{"formula": "HfGeZr2O8", "sg": "P1", "case": "(1+1) SL", "xc": "PBE", "mean distance from Ge to its 7 nearest neighbours [Å]": 2.141}